- Ag3Au2InSe4 [P21]: r2SCAN+rVV10 unit cell volume (20 atoms) 466.6 Å³
- SrAl2PtO6 [R-3]: DFT-LDA unit cell volume (hexagonal axes) 375.3 Å³, number of formula units Z 3
- BaRh₂P₂ [I4/mmm, #139]: r2SCAN meta-GGA unit cell volume 198.3 Å³, number of formula units Z 2
- CaY₆Mn₅O₁₈ [P1, #1]: r2SCAN+U unit cell volume (Z = 2) 694.2 Å³